When TcO2 (space group P42/mnm) is calculated with PBEsol, the cell volume (Z = 2) is 62.36 Å³.
When antiperovskite Fe₃PdN is calculated with PBE, the cell volume is 57.44 Å³, the number of formula units Z is 1 and the volume per atom is 11.49 Å³.
When cubic SmRh₃C (space group Pm3̄m, no. 221) is calculated with r2SCAN, the cell volume (Z = 1) is 73.10 Å³ and the volume per atom is 14.62 Å³.
We ran PBEsol on monoclinic AlBNP (space group Cm, no. 8) and found that its cell volume (Z = 4) is 189.1 Å³.
We ran r2SCAN+D3(BJ) on TiAsTe4 (space group P2/m) and found that its cell volume is 169.6 Å³ and its number of formula units Z is 1.
When orthorhombic TlCuZrSe₃ (space group Cmcm, no. 63) is calculated with r2SCAN, the cell volume is 579.1 Å³ and the number of formula units Z is 4.
When rhombohedral HgCrF₆ (space group R3̄, no. 148) is calculated with MACE-MPA-0 (machine-learned potential), the cell volume (hexagonal axes) is 368.1 Å³ and the number of atoms in the cell is 24.
When AuBiSeTe (space group R3m) is calculated with PBEsol, the cell volume (hexagonal axes, 12 atoms) is 375.8 Å³.
When tetragonal Y₂NiAl (space group P4/mmm, no. 123) is calculated with PBEsol, the cell volume (Z = 1) is 82.66 Å³ and the volume per atom is 20.67 Å³.
When HgZnO2 (space group R-3m) is calculated with SevenNet-0+D3(BJ) (machine-learned potential), the cell volume (hexagonal axes) is 165.5 Å³ and the number of formula units Z is 3.
We ran MACE-MPA-0 (machine-learned potential) on monoclinic Mg₃ZnO₂S₂ (space group C2, no. 5) and found that its cell volume is 267.2 Å³ and its number of atoms in the cell is 16.
When tetragonal MgCdSi₂Sb₄ (space group I4̄, no. 82) is calculated with PBEsol, the cell volume is 476.7 Å³ and the number of formula units Z is 2.